Computed values

crystal; space group; theory; remark; result
ordered MgMnTe0.5Se1.5; Fmm2; DFT (PBEsol); not the ground state; volume of the conventional unit cell (32 atoms) 856.5 Å³
Al2FeMn3; P4/mmm; HSE06 hybrid DFT; -; "cell volume 90.45 Å³; number of atoms in the cell 6; volume per atom 15.08 Å³"
Ca2S4Sn; Pbam; HSE06 hybrid DFT; -; "cell volume 319.2 Å³; number of atoms in the cell 14; volume per atom 22.80 Å³"
Cd5Se6Zn; R3; DFT (PBEsol); -; "volume of the conventional unit cell (hexagonal axes) 978.0 Å³; number of formula units Z 3; volume per atom 27.17 Å³"
Cl5GeY; P2_1/m; r2SCAN+D4; -; unit-cell volume (14 atoms) 385.7 Å³
yttrium(III) oxide (Y2O3); R-3c; HSE06 hybrid DFT; -; "conventional cell volume (hexagonal axes) 434.4 Å³; number of formula units Z 6"
Ag6F12In; R-3; r2SCAN meta-GGA; -; "cell volume V (hexagonal axes) 846.4 Å³; number of formula units Z 3"
Co4Mn3; I4mm; MEAM (force field); -; "unit-cell volume (14 atoms) 159.8 Å³; volume per atom 11.41 Å³"
BiF3; R-3; r2SCAN+D4; -; "unit cell volume (hexagonal axes, 24 atoms) 521.8 Å³; volume per atom 21.74 Å³"
body-centered cubic vanadium; -; DFT (PBEsol); -; "unit cell volume (2 atoms) 25.89 Å³; volume per atom 12.95 Å³"
NbRu3Ta2; Cmmm; BEEF-vdW; -; "volume of the conventional unit cell (Z = 2) 194.7 Å³; volume per atom 16.22 Å³"
Pd7Li; Fm-3m; PET-MAD-S 1.6 (machine-learned potential); -; "cell volume V 469.8 Å³; number of atoms in the cell 32"
Sr3IrSn3; C2/m; r2SCAN meta-GGA; -; unit-cell volume (Z = 4) 847.6 Å³
MoTa6V; I4/mmm; r2SCAN meta-GGA; -; "volume of the conventional unit cell 276.2 Å³; number of formula units Z 2; volume per atom 17.26 Å³"
ordered Cd0.75Zn0.25Te; P-43m; r2SCAN meta-GGA; -; "unit cell volume 265.5 Å³; number of atoms in the cell 8"
jagüéite (Cu2Pd3Se4); -; r2SCAN meta-GGA; -; unit cell volume (Z = 2) 320.0 Å³
C2NbV; P-6; DFT (PBEsol); -; "volume of the unit cell 132.5 Å³; number of formula units Z 3; volume per atom 11.04 Å³"
tetragonal strontium stannate; -; MACE-MPA-0 (machine-learned potential); -; volume of the conventional unit cell (Z = 4) 274.3 Å³
wurtzite-derived zinc silicon nitride; -; DFT (PBEsol); -; "conventional cell volume 164.5 Å³; number of atoms in the cell 16"
As2In3Sb; Cmc2_1; r2SCAN+D3(BJ); -; "cell volume V 724.1 Å³; number of atoms in the cell 24"
Bi4Te5; P-3m1; r2SCAN+rVV10; -; cell volume (27 atoms) 944.5 Å³
KLaO2; P6_3/mmc; HSE06 hybrid DFT; -; unit cell volume (8 atoms) 149.4 Å³
Fe2Ge2U; I4/mmm; BEEF-vdW; -; "cell volume 160.3 Å³; number of formula units Z 2; volume per atom 16.03 Å³"
L12 yttrium trialuminide; -; DFT (PBE); -; unit cell volume (4 atoms) 77.31 Å³
CoPt7; Fm-3m; DFT (PBEsol); -; volume of the unit cell (Z = 4) 466.6 Å³
Br6Rb2Ta; Fm-3m; DFT (PBEsol); -; "unit cell volume (Z = 4) 1139 Å³; volume per atom 31.64 Å³"
C14H6N6Se; P1; r2SCAN+D4; -; unit cell volume (Z = 2) 551.3 Å³
D022-Al3Mg; -; HSE06 hybrid DFT; -; "volume of the unit cell 141.0 Å³; number of atoms in the cell 8; volume per atom 17.62 Å³"
Ga4Pt2Y3; C2/m; PET-OMat-S (machine-learned potential); -; unit cell volume (Z = 2) 365.5 Å³
CeN; Fm-3m; DFT (PBE); -; "unit cell volume 129.0 Å³; number of atoms in the cell 8"
CsCl-type potassium hydride; Pm-3m; r2SCAN+D4; -; volume of the unit cell (2 atoms) 37.51 Å³
Ba2PbSr2Te5; Amm2; HSE06 hybrid DFT; -; "unit cell volume 1582 Å³; number of formula units Z 4; volume per atom 39.55 Å³"